CaCu8Zn3 [P3m1, no. 156] / r2SCAN meta-GGA / Ca-site Vzz: -1.32 ×10²¹ V/m² / Ca quadrupolar asymmetry parameter ηQ: 0.00 / absolute value of eQV_zz/h at the calcium nucleus: 1.30 MHz / position of the highest-frequency peak in the calcium NQR spectrum: 0.278 MHz